First-principles data

Q: What does PBEsol, with independent particles give for Sc4ZnS2 (Cmcm) (gap: HSE06)?
A: The thickness for OD 3 at 193 nm is 69 nm, the refractive index n of the film at 193 nm is 1.56 and the imaginary part of the film's refractive index at 193 nm is 1.58.